Task: estimate the r²SCAN result for K2V8O21 (C2/m).
Answer: heat of formation -2.5 eV per atom

Q: What does r²SCAN give for Ti8C2N3 (C2/m)?
A: The heat of formation is -1.3 eV per atom.

Q: What does r²SCAN+rVV10 give for Rb4Cu2SbP (Amm2)?
A: The heat of formation is -0.4 eV per atom.

Task: estimate the GGA-PBEsol result for Zr3Te (P4/mmm).
Answer: heat of formation -0.5 eV per atom

Q: What does r²SCAN give for a chemically disordered alloy of InxMn1−xN (x = 0.875) (P63mc)?
A: The heat of formation is -0.1 eV per atom.

Q: What does r²SCAN give for Ag2MnSnS4 (I-42m)?
A: The heat of formation is -0.5 eV per atom.

Q: What does r²SCAN give for Zr3Ir2Zn (Pmma)?
A: The heat of formation is -0.7 eV per atom.

Task: estimate the SCAN result for NbNi2Si2 (I4/mmm) (remark: doubtful: it includes the strain energy of another functional's geometry).
Answer: heat of formation -0.6 eV per atom

Q: What does r²SCAN+U give for CuNiCoFeO4 (P21/m)?
A: The heat of formation is -1.2 eV per atom.

Q: What does r²SCAN give for AgCuSc2S4 (I-42m)?
A: The heat of formation is -1.3 eV per atom.

Q: What does MACE-MPA-0 (machine-learned potential) give for TiCoAl (I4mm)?
A: The heat of formation is -0.4 eV per atom.

Q: What does vdW-DF3-opt2 give for In8NAs4Sb3 (R3m) (remark: doubtful: it includes the strain energy of another functional's geometry)?
A: The heat of formation is 0.0 eV per atom.